Compound, Space group, System, Functional, Density of states within about 0.2 eV of the Fermi level [states/eV per atom]
orthorhombic MgIrSn₂, "Cmcm, No. 63", -1.5% uniaxial strain along [001], LDA, 0.301
tetragonal BaLaCoSe₄, "I4mm, No. 107", -, HSE06, 0.088